Formula & Symmetry & System & lab value & Method & Remark & Result \\
\hline
Ru₂YbSiP & I4mm & - & - & r²SCAN & - & calculated electronic band gap 0.00 eV \\
L12 TiPd₃ & Pm3̄m & - & - & GGA-PBE & doubtful & mean density of states in a window of roughly ±0.2 eV centred on EF 0.366 states/eV per atom \\
Li7N2F & R-3m & - & - & r²SCAN & - & mean atomic volume 8.6 Å³ per atom \\
9R-BaSiO₃ & - & - & - & DD-r²SCANH with spin-orbit coupling & - & calculated electronic band gap 6.86 eV \\
half-Heusler RhThSb & - & - & - & r²SCAN & - & crystal density 10.06 g/cm³; E_hull (compound itself excluded from the hull) -119 meV atom⁻¹; cohesive energy (E_coh) 5.80 eV/atom \\
Bi₂AgK₅ & R3̄m & - & - & r²SCAN+rVV10 & - & mean atomic volume 38.1 Å³ per atom \\
EuLiN & P4₂/mmc & - & - & r²SCAN & - & formation energy per atom -0.77 eV/atom \\
SnTiS₂ & R3̄m & - & - & r²SCAN & - & magnetic moment 0.00 μ_B/atom \\
AlPtRh₄Mn₂B₂ & P4/mbm & - & - & r²SCAN & - & formation energy per atom -0.65 eV/atom \\
ZnNa₂SiO₄ & C222₁ & - & - & PBE+D3 & doubtful & harmonic average of the effective mass of holes over crystal directions 3.550 mₑ \\
Ni₂Si & P6̄2m & - & - & GGA-PBE & - & magnetic moment 0.00 μ_B/atom \\
AlYN₂ & P3m1 & - & - & PET-MAD-S 1.6 (machine-learned potential) & without LO-TO splitting & highest-frequency Γ mode without LO–TO splitting 742 cm^-1 \\
PtThGe₂Si & I4mm & - & - & r²SCAN+rVV10 & - & mean atomic volume 18.9 Å³ per atom \\
MoTi₄C₄N & R3̄m & - & - & GGA-PBEsol & - & direction-averaged CLTE (PBEsol, full QHA, T = 300 K) 6.6 ×10⁻⁶ K⁻¹; abs((∂p/∂T)_V) (PBEsol, 300 K) 5.52 MPa/K \\
ordered Ge₀.₄Si₀.₆ & C2/m & substitutional P on the Ge site (P_Ge) (next to 4 Ge), 1 out of 12 & - & MACE-MPA-0 (machine-learned potential) & - & substitution energy -0.15 eV \\
rutile ZnF₂ & - & substitutional Au on the Zn site (Au_Zn), 1 out of 8 & - & GGA-PBE & - & total spin moment per cell 1 μB; largest single-site spin moment (m_max) 0.628 μB \\
ZnHg₂Te₃ & C2 & uniaxial [001] strain of +1% & - & PBE0@PBE & - & calculated electronic band gap 1.39 eV \\
TaSeS & R3m & - & - & DFT-LDA & - & crystal density 8.34 g/cm³; density of states at the Fermi energy 0.85 per eV per atom \\
tetragonal Pb₂CsBr₅ & I4/mcm & - & - & r²SCAN+rVV10 & - & lowest optical phonon frequency at Γ 29 cm^-1; highest phonon frequency at Γ with the non-analytical term correction 152 cm^-1; mean infrared-active phonon frequency 35 cm^-1 \\
rutile SnO₂ & - & - & band gap = 3.7 eV (rutile) & LDA (VWN) & - & calculated minimum vertical band gap 0.860 eV \\
FeVP & Pnma & ISPIN = 1 & - & r²SCAN & - & shear modulus 147 GPa; Young's modulus (Y) 371 GPa \\
BeCO₃ & C222₁ & - & - & r²SCAN & - & mean atomic volume 9.5 Å³ per atom \\
Ni₂Mg & P6₃/mmc & double counting: fixed, kelvin: 600 & - & PBEsol+DMFT at 600 K with a fixed double counting, paramagnetic & - & PM-state E_gap (DMFT) 0.0 eV; effective mass enhancement from dynamical mean-field theory 1.6; Sommerfeld parameter γ per f.u. in dynamical mean-field theory (DMFT) 10.7 mJ/(mol K²); maximum persistent local moment μ_loc (one Cartesian component, paramagnetic DMFT) 0.1 μB; maximum instantaneous local moment along a single axis (DMFT) 0.96 μB \\
BeSO4 & I-4 & -1% biaxial strain in the (001) plane & - & GGA-PBEsol & - & single-crystal elastic constant C33 98.41 GPa; single-crystal elastic constant C44 35.81 GPa; ΔE vs. the undeformed cell 0.528 meV atom⁻¹; ⟨σ∥⟩ (tension positive) -0.463 GPa; Poisson's ratio (Hill) 0.123; polycrystalline longitudinal elastic wave velocity vl 5.627 km/s \\